| formula | symmetry | case | theory | remark | result |
|---|---|---|---|---|---|
| monoclinic La6Ir2TeSe3 | C2/m | - | r²SCAN+rVV10 | - | real part of the dielectric constant at a wavelength of 633 nm 6.7; imaginary part of the dielectric function at 633 nm 3.2 |
| tetragonal SrCaS6 | P-4 | - | HISS+SOC | - | calculated lowest direct bandgap 3.164 eV |
| monoclinic Sc4As2TeSe | P2/m | - | DFT-r2SCAN | - | ΔE_f -1.62 eV/atom |
| cubic Cs2NaPuAt6 | Fm-3m | - | r²SCAN+rVV10 | - | magnetization 0.12 T; Fermi-level spin polarization 100 % |
| monoclinic Ti8Ir2Ga | C2/m | - | DFT-r2SCAN | - | number of 4p electrons per gallium atom in filled states 2.9; Ga 4p-band center vs. E_F (occupied states) -2.72 eV |
| triclinic Li2NpSnBr8 | P-1 | - | r²SCAN+rVV10 shifted to the HSE06 gap | - | calculated absorption onset relative to the band gap 0.13 eV; E_onset (direct absorption, α = 10/μm) 4.16 eV; direct absorption coefficient at 589 nm 3.4 per μm; ideal PCE at 0.5 μm absorber thickness (direct transitions only) 18.2 % |
| orthorhombic B5N3P2 | Imm2 | - | DFT-r2SCAN | - | bulk elastic modulus 250 GPa |
| cubic Cd3BeSe4 | P-43m | vanadium-on-Cd substitution | r²SCAN+rVV10 with HSE06 band edges | - | unpaired electron number in the q = +2 state 1; unpaired electron number in the q = +1 state 2; unpaired electron number in the q = 0 state 3 |
| rhombohedral ScSb3Te6 | R-3m | - | r²SCAN+rVV10 | - | B/G 1.58; longitudinal wave speed c_L 3.03 km s⁻¹; transverse sound velocity 1.77 km s⁻¹; average sound velocity 1.97 km s⁻¹; Θ_D 184 K; κ_min 0.36 W/m-K |
| monoclinic Ba6SnO2 | C2/m | - | r²SCAN+rVV10 | - | tin site moment -0.03 μB |
| hexagonal Na5V3Cl12 | P-62m | - | DFT-HSE06 | - | calculated band gap in one spin channel 6.20 eV |
| monoclinic RbLiCoI4 | P21/m | - | r²SCAN+U+rVV10 | - | mean net atomic charge of Rb from Bader analysis 0.85 e; mean net atomic charge of Li from Bader analysis 0.91 e; mean net atomic charge of Co from Bader analysis 0.87 e; mean net atomic charge of I from Bader analysis -0.66 e |
| α-BaZr(PO4)2 | C2/m | - | DFT-r2SCAN | - | phonon frequency ω of the mode with the highest Raman intensity 334 cm-1; percentage of the total Raman spectral area in the strongest line 20; Raman efficiency of the strongest peak 55 ×10⁻⁹ per cm per sr; total Raman efficiency S_tot 270 ×10⁻⁹ per cm per sr; mean optical dielectric constant 2.89 |
| cubic Tl2HgPdF6 | Fm-3m | - | DFT-r2SCAN | - | mean atomic volume 17.2 Å³ per atom |
| trigonal Cu2SnSTe2 | P3m1 | - | DFT (LDA) | doubtful: it includes the strain energy of another functional's geometry | ΔE_f -0.11 eV/atom |
| Al2O3 (100) (C2/m) on top of AgAlS2 (101) (I-42d) | - | - | r²SCAN+rVV10 | - | work of separation per unit area 0.67 J m-2; minimum atom–atom distance between film and substrate 1.84 angstrom; interfacial dipole shift -1.76 eV |
| monoclinic bismuth orthoborate (BiBO3) | P21/c | 300 K | DFT-r2SCAN | - | lattice contribution to the thermal conductivity along a within one grain of size 100 nm 1.7 W/m-K; b-axis κ_ph within one 100 nm crystallite 1.8 W/m-K; lattice thermal conductivity along the c axis within a single 100 nm grain 1.9 W/m-K |
| tetragonal Ti4PdZn | P4/mmm | - | DFT-r2SCAN | - | relative increase in electrical resistivity with temperature at 300 K 0.37 % per K; electrical resistivity at 77 K 5.5 μΩ·cm; electrical resistivity ρ at 300 K of a 8 nm wire oriented along the most favourable of the three axes 42 μΩ·cm; current-weighted MFP at 300 K 3.8 nm; Drude momentum relaxation time at 300 K 10 fs; electronic thermal conductivity κ_e at 300 K estimated using the Wiedemann-Franz law 20 W/m-K |
| Cu5AuGe | Cmmm | - | DFT-r2SCAN | - | density of states at the Fermi energy 0.36 per eV per atom |
| tetragonal Ni2AgGa | P4/mmm | - | DFT-r2SCAN | - | (ρλ)_max (worst transport axis) 26.0 ×10⁻¹⁶ Ω m² |
| Cs4CaMg3F12 | R-3m | - | DFT-HSE06 | - | calculated band gap E_g 9.19 eV |
| monoclinic La6Pd3PtGe4 | C2 | - | DFT-HSE06 | - | ΔE_f -1.01 eV/atom |
| δ′-strontium metasilicate | - | - | DFT-HSE06 | - | calculated E_g^dir 6.53 eV |
| La2NbAsO8 | I-4m2 | - | DFT-r2SCAN | - | conduction-band effective mass 1.90 m₀ |
| rhombohedral Zr4O | R-3 | - | DFT-r2SCAN | - | calculated density 6.61 g/cm^3; formation energy ΔE_cp relative to the most competing phases 0 meV/atom; cohesive energy (E_coh) 6.34 eV/atom; D(E_F) 0.34 per eV per atom |
| monoclinic Pd7Sn3 | C2/m | (001) biaxial strain, ε = +1% | r²SCAN+SOC | - | average DOS within approximately ±0.2 eV of the Fermi level 0.400 states/eV per atom |
| FrRbS2 | Imm2 | - | r²SCAN+rVV10 | - | nearest-neighbour S–S distance 2.12 angstrom; first-neighbor distance r(Rb–S) 3.35 angstrom; first-neighbor distance r(Fr–S) 3.42 angstrom |
| a-SiO2-MgO-SrO (31 mol% MgO and 16 mol% SrO, balance SiO2) | - | - | r²SCAN with HSE06's shift | a learned potential made the glass | calculated E_Tauc 6.043 eV; index of refraction (n) for 633 nm light 1.594 |
| orthorhombic copper zinc silicon sulfide (Cu2ZnSiS4) | Pmn21 | Al_Zn defect, in the growth environment that most promotes this defect | r²SCAN with HSE06 band edges | further charges may be stable | formation energy (charge +1, Fermi level at VBM) -0.38 eV |
| KNa2TlI4 | P2/m | - | r²SCAN shifted to the HSE06 gap + spin-orbit coupling | - | refractive index n along [100] at λ = 589 nm 2.06; refractive index at 589 nm for light polarized along b 2.06; n(589 nm, E ⊥ ab) 2.11 |
| orthorhombic GaSnON | Pca21 | 300 K | r²SCAN+rVV10 | - | frequency at which the normalised accumulated lattice thermal conductivity reaches 50% 43 cm-1; frequency at which the normalised accumulated lattice thermal conductivity reaches 90% 115 cm-1 |
| tetragonal MgSm2Y | P4mm | - | LDA (VWN) | - | average DOS within approximately ±0.2 eV of the Fermi level 6.310 states/eV per atom; average v_F 0.516 10⁵ m/s; electron spin polarization in an energy window around E_F 80.69 %; largest local magnetic moment (spin contribution) 5.843 μB |